Task: estimate the r²SCAN+rVV10 result for cubic rubidium silver zirconium selenide RbAg3ZrSe4 (P-43m).
Answer: electron density of states mass 0.30 m_e, effective density of conduction states at 300 K 4.1e+18 per cm³, distance to the next conduction band 1.22 eV, hole mass 0.86 m_e, hole density of states mass 2.1 m_e and effective density of valence states at 300 K 7.8e+19 per cm³

Task: estimate the HSE06 result for tetragonal SrAu2Sn2 intermetallic (P4/nmm) (on the lattice of SrAu2Zn2) (remark: doubtful).
Answer: density of states within about 0.2 eV of the Fermi level 0.338 states/eV per atom

Task: estimate the r2SCAN result for La3Mg2Al7 (R-3m).
Answer: unscreened plasma energy of free electrons 2.96 eV, least unscreened plasma energy over polarisations 2.84 eV, lowest plasmon 12.91 eV, plasmonic quality −ε1/ε2 at 633 nm 0.09, sunlight absorbed by an opaque piece 35 % and daylight through a 10 nm film 15 %

Task: estimate the r2SCAN result for tetragonal Ca2MgAl intermetallic (P4/mmm).
Answer: states at the Fermi level per eV per atom of its element (Ca 3d) 0.43 and states at the Fermi level per eV per atom of its element (Al 3p) 0.73

Task: estimate the PBE0 result for a defect pair of a fluorine-on-oxygen substitution and a hafnium monovacancy (F_O–V_Hf) in m-hafnia (remark: the host may rearrange around F_O–v_Hf(-1)).
Answer: transition level above valence band (-1/-3) 2.20 eV

Task: estimate the MACE-MPA-0 (machine-learned potential) result for pyrite-type magnesium peroxide (+3% uniaxial strain along [001]).
Answer: lowest optical phonon at the zone centre (negative if imaginary) 178.4 cm⁻¹

Task: estimate the r2SCAN result for tetragonal ordered Zr0.5Ti2.5Zn2 (P4/mmm).
Answer: field gradient Vzz (Zr) -3.23 ×10²¹ V/m², field gradient's asymmetry (Zr) 0.00, quadrupole coupling size (Zr) 13.7 MHz and highest NQR line (Zr) 4.12 MHz

Q: What does r²SCAN+U give for a random solid solution of Ni2Ge0.5Fe0.5O4 (Fd-3m)?
A: The formation energy is -1.45 eV per atom.

Task: estimate the r²SCAN with spin–orbit coupling result for cubic HfFe4Pd intermetallic (F-43m).
Answer: orbital moments (spins along a, Hf) -0.038 μB, orbital moments (spins along a, Fe) 0.043 μB and orbital moments (spins along a, Pd) 0.045 μB

Task: estimate the HSE06 result for orthorhombic ordered In0.6Ga0.4P0.4As0.6 (Imm2).
Answer: calculated smallest direct gap 0.998 eV

Q: What does r2SCAN give for a neutral Mo vacancy in Mo2Ni9Zn (P4/mmm) (Mo-rich)?
A: The formation energy is 0.10 eV.

Q: What does PBEsol give for monoclinic La3Y5Ge3Se5 (Cm)?
A: The formation energy is -1.57 eV per atom.

Task: estimate the LDA result for hexagonal lead arsenide PbAs (P63/mmc).
Answer: shear modulus 26 GPa and Young's modulus 68 GPa

Q: What does PBEsol give for ZrGeO4 (I41/a) (at 5 GPa)?
A: The calculated smallest direct gap is 4.115 eV.

Q: What does r2SCAN give for tetragonal palladium platinum antimonide Pd2Pt9Sb (P4/mmm)?
A: The unscreened plasma energy of free electrons is 3.76 eV, the least unscreened plasma energy over polarisations is 2.86 eV, the plasmonic quality −ε1/ε2 at 633 nm is 0.65, the sunlight absorbed by an opaque piece is 28 %, the daylight through a 10 nm film is 19 % and the width of hyperbolic range is 0.00 eV.

Task: estimate the N12 result for triclinic C7H10NO5P (P-1).
Answer: electron effective mass 2.99 electron masses